VTe4I (P-1) was studied in HSE, where its theoretical smallest valence-to-conduction band separation at the same k-point equals 1.06 eV.